Calculated properties

Task: estimate the r2SCAN+rVV10 result for BaMnSiSe4 (space group No. 11).
Answer: modulus of the manganese nuclear quadrupole coupling e²Qq/h 23.4 MHz, Mn NQR frequency ν_NQR (highest line) 6.22 MHz, zz component of the Si electric-field-gradient tensor in its principal axis system -1.09 ×10²¹ V/m² and asymmetry parameter of the electric field gradient at Si 0.74

Q: What does r2SCAN+rVV10 give for KBr·H2O (space group No. 51)?
A: The modulus of the oxygen nuclear quadrupole coupling e²Qq/h is 8.80 MHz, the O NQR frequency ν_NQR (highest line) is 2.40 MHz, the zz component of the H electric-field-gradient tensor in its principal axis system is 3.80 ×10²¹ V/m², the asymmetry parameter of the electric field gradient at H is 0.12, the modulus of the hydrogen nuclear quadrupole coupling e²Qq/h is 0.263 MHz and the H NQR frequency ν_NQR (highest line) is 0.205 MHz.

Task: estimate the DFT (r2SCAN) result for CaGeIrO5 (space group C2/c).
Answer: modulus of the germanium nuclear quadrupole coupling e²Qq/h 12.9 MHz and Ge NQR frequency ν_NQR (highest line) 2.14 MHz

Q: What does DFT (r2SCAN) give for CuAl (space group No. 12)?
A: The modulus of the aluminum nuclear quadrupole coupling e²Qq/h is 1.74 MHz and the Al NQR frequency ν_NQR (highest line) is 0.521 MHz.

Q: What does DFT (r2SCAN) give for ScPd2Al (space group No. 194)?
A: The modulus of the palladium nuclear quadrupole coupling e²Qq/h is 73.7 MHz, the Pd NQR frequency ν_NQR (highest line) is 22.1 MHz, the zz component of the Al electric-field-gradient tensor in its principal axis system is 3.38 ×10²¹ V/m², the asymmetry parameter of the electric field gradient at Al is 0.00, the modulus of the aluminum nuclear quadrupole coupling e²Qq/h is 12.0 MHz and the Al NQR frequency ν_NQR (highest line) is 3.60 MHz.

Task: estimate the DFT (r2SCAN) result for SrAl2C2 (space group No. 164).
Answer: modulus of the aluminum nuclear quadrupole coupling e²Qq/h 3.00 MHz, Al NQR frequency ν_NQR (highest line) 0.899 MHz, zz component of the C electric-field-gradient tensor in its principal axis system 0.157 ×10²¹ V/m² and asymmetry parameter of the electric field gradient at C 0.00

Task: estimate the DFT (r2SCAN) result for Na(N2H4)2(BH4) (space group Cc).
Answer: modulus of the boron nuclear quadrupole coupling e²Qq/h 0.088 MHz and B NQR frequency ν_NQR (highest line) 0.046 MHz

Task: estimate the DFT (r2SCAN) result for Ca2CuGa (space group No. 11).
Answer: modulus of the gallium nuclear quadrupole coupling e²Qq/h 13.0 MHz and Ga NQR frequency ν_NQR (highest line) 6.51 MHz